Simulation summary

| crystal | symmetry | theory | volume of the unit cell [Å³] | number of atoms in the cell |
|---|---|---|---|---|
| CuAgHgSnTe4 | I-4, tetragonal | PBEsol | 500.0 | 16 |